Computed values

Ag6CdF12 in R-3, no. 148 / DFT-r2SCAN / energy above hull: 38 meV/atom / cohesive energy: 2.96 eV/atom / states at Fermi level: 0.37 per eV per atom / unenhanced Sommerfeld coefficient: 16.7 mJ/(mol K²) / density: 5.81 g/cm³
Sc2AlN3 in Pmmn, no. 59 / DFT-PBEsol / mean linear thermal expansion coefficient at 300 K: 9.005 10⁻⁶/K / mean Grüneisen parameter at 300 K: 2.047 / heat capacity at constant pressure at 300 K: 111.78 J/(mol K) / entropy at 298.15 K: 88.44 J/(mol K)
FeCoAl2 in I4/mmm / PBEsol+DMFT / electronic heat capacity coefficient γ: 10.008 mJ/(mol K²)
Sc8Ag2Al in C2/m / DFT-r2SCAN / energy above hull: 75 meV/atom / cohesive energy: 3.92 eV/atom / states at Fermi level: 1.21 per eV per atom / unenhanced Sommerfeld coefficient: 31.5 mJ/(mol K²) / density: 4.12 g/cm³
ZnMoO2 in R-3m, no. 166 / r²SCAN+U / energy above hull: 293 meV/atom / states at Fermi level: 0.15 per eV per atom / unenhanced Sommerfeld coefficient: 1.44 mJ/(mol K²) / density: 5.97 g/cm³
Ba3SeS2 in Immm / r²SCAN+rVV10 / isochoric heat capacity (50 K): 66.6 J/(mol K) / isochoric heat capacity (100 K): 115.2 J/(mol K) / isochoric heat capacity (200 K): 139.2 J/(mol K) / isochoric heat capacity (298 K): 144.6 J/(mol K) / isochoric heat capacity (600 K): 148.2 J/(mol K) / isochoric heat capacity (1000 K): 149.4 J/(mol K)
TaVTi4Ga2 in I4/mmm, no. 139, fixed TaVMn4Ga2 cell / PBEsol+DMFT / electronic heat capacity coefficient γ: 37.256 mJ/(mol K²)
LaY2In in Imm2, no. 44 / DFT-r2SCAN / energy above hull: 82 meV/atom / cohesive energy: 3.94 eV/atom / states at Fermi level: 0.85 per eV per atom / unenhanced Sommerfeld coefficient: 8.00 mJ/(mol K²) / density: 5.70 g/cm³
NaCrGe2O6 pyroxene / r²SCAN+U / vibrational entropy (50 K): 8 J/(mol K) / vibrational entropy (100 K): 39 J/(mol K) / vibrational entropy (200 K): 113 J/(mol K) / vibrational entropy (298 K): 178 J/(mol K) / vibrational entropy (600 K): 323 J/(mol K) / vibrational entropy (1000 K): 443 J/(mol K)
TaPt2B in P-3m1, no. 164 / PET-MAD, harmonic, at constant volume, on a structure that the potential relaxed and DFT didn't / harmonic heat capacity at 298 K by a learned potential: 86.4 J/(mol K)
AgIn17Ga11 in Cm, no. 8 / DFT-r2SCAN / cohesive energy: 2.53 eV/atom / states at Fermi level: 0.36 per eV per atom / unenhanced Sommerfeld coefficient: 24.4 mJ/(mol K²) / density: 6.95 g/cm³
Sr3Au2Al3 in Cmcm, no. 63 / DFT-r2SCAN / energy above hull: 39 meV/atom / cohesive energy: 3.42 eV/atom / states at Fermi level: 0.61 per eV per atom / unenhanced Sommerfeld coefficient: 11.44 mJ/(mol K²) / density: 5.72 g/cm³ / formation energy with spin-orbit coupling: -0.561 eV/atom
MoRuCo in P63/mmc / PBEsol+DMFT / electronic heat capacity coefficient γ: 5.463 mJ/(mol K²)
Sc4Zr3TaN8 in R-3m, no. 166 / DFT-r2SCAN / energy above hull: 49 meV/atom / cohesive energy: 6.96 eV/atom / states at Fermi level: 0.26 per eV per atom / unenhanced Sommerfeld coefficient: 9.9 mJ/(mol K²) / density: 6.75 g/cm³ / formation energy with spin-orbit coupling: -1.996 eV/atom
Sc5Pt6Al in Immm / DFT-r2SCAN / energy above hull: 47 meV/atom / cohesive energy: 6.07 eV/atom / states at Fermi level: 0.48 per eV per atom / unenhanced Sommerfeld coefficient: 13.7 mJ/(mol K²) / density: 11.48 g/cm³ / formation energy with spin-orbit coupling: -1.224 eV/atom
CaIrGa3Al in Pmma, no. 51 / DFT-r2SCAN / energy above hull: 103 meV/atom / cohesive energy: 4.12 eV/atom / states at Fermi level: 0.20 per eV per atom / unenhanced Sommerfeld coefficient: 2.88 mJ/(mol K²) / density: 7.06 g/cm³ / formation energy with spin-orbit coupling: -0.562 eV/atom